At the r2SCAN, harmonic level, AgF₅Zn₂ in Cmcm, #63 shows an entropy of lattice vibrations at 298 K at the r2SCAN level of 234.4 J/(mol K), a r2SCAN wavenumber of the highest optical mode at Γ excluding the non-analytical term of 469 cm-1, a largest-magnitude imaginary frequency in the r2SCAN phonon spectrum (shown as negative, 0 if none) of 0 cm-1, a min. optical phonon freq. at Γ (DFT-r2SCAN, neg. if imag.) of 46 cm-1, a phonon DOS centroid (r2SCAN) of 226 cm-1 and a r2SCAN zero-point vibrational energy of 42.0 meV/atom.
According to PBEsol+DMFT, Al₅TiW₂ in P4/mmm, #123 (+1% uniaxial strain parallel to [110]) has a Sommerfeld coefficient γ of 11.760 mJ/(mol K²).
According to DFT (r2SCAN), ErGa₆ in P4/nbm, #125 has an energy above hull (E_hull) of 0.0 meV/atom, an electronic density of states at the Fermi level N(E_F) of 0.16 per eV per atom, an unrenormalized Sommerfeld coefficient γ_0 of 2.59 mJ/(mol K²) and a D_calc of 7.49 g/cm^3.
According to DFT (r2SCAN), ordered LaPd₂In₀.₅Al₀.₅ in P-3m1, #164 has an energy above hull (E_hull) of 39 meV/atom, a cohesive energy of the solid of 4.64 eV per atom, an electronic density of states at the Fermi level N(E_F) of 0.48 per eV per atom, an unrenormalized Sommerfeld coefficient γ_0 of 4.52 mJ/(mol K²) and a D_calc of 8.16 g/cm^3.